Calculated properties

TaWSi4 in F222 by r²SCANh => calculated band gap 0.00 eV
tetragonal DyBi2O4Br in P4/mmm, #123 by HSE06 (remark: 4f levels left out) => calculated band gap 2.24 eV
rhombohedral RuPtGe2Si2 in R-3m, #166 by WC => calculated band gap 0.00 eV
hexagonal Ni3AuIn2 in P6/mmm, #191, ε_biax = -2.4% in the (0001) plane by PBEsol => calculated band gap 0.00 eV
Pm2Hf2O7 pyrochlore by HSE06 (remark: 4f levels left out) => calculated band gap 5.37 eV
Cs2BaCd2Se4 in C2/m by HSE06 => calculated band gap 2.38 eV
tetragonal Cd3Hg2S3Te2 in I-4m2, #119, under uniaxial strain of +2.4% in the [001] direction by HSE06 => calculated band gap 0.64 eV
Sc5Pd2As in I4/mcm by r2SCAN => calculated band gap 0.00 eV
As in C2/m by HSE06+D3(BJ) => calculated band gap 0.00 eV; vs experiment: As (grey amorphous): band gap 1.2 eV (300 K)
CuAu-ordered In0.5Ga0.5Sb in P-4m2, #115 by GW (G₀W₀@HSE06) => calculated band gap 0.49 eV; vs experiment: In0.5Ga0.5Sb (alloy, F-43m): band gap 0.34 eV
Ge5S3Te2 in C2/m by HSE06 => calculated band gap 0.52 eV
trigonal Cs3SrHg2F9 in P-3m1, #164 by HSE06 => calculated band gap 4.00 eV
tetragonal Ag2CdGeSe4 in I-4, #82 by r²SCAN+rVV10 => calculated band gap 0.57 eV
trigonal Be2PoTe in P3m1, #156 by HSE06 => calculated band gap 2.55 eV
monoclinic TlAgFe2Br8 in C2/m, #12 by HSE06 => calculated band gap 2.29 eV
orthorhombic dilanthanum trisulfide in Pnma, #62 by B3LYP => calculated band gap 2.38 eV; vs experiment: La2S3 (phase not stated): band gap 2.8 eV